Calculated properties

[r2SCAN + spin-orbit coupling] CoFeMn2 (F-43m, #216): Fe orbital moment for magnetization along the a axis = 0.055 μ_B, Co orbital moment for magnetization along the a axis = 0.059 μ_B
[r2SCAN + spin-orbit coupling] La2Mn3P4Rh (P-4m2, #115): Rh orbital moment for magnetization along the a axis = -0.007 μ_B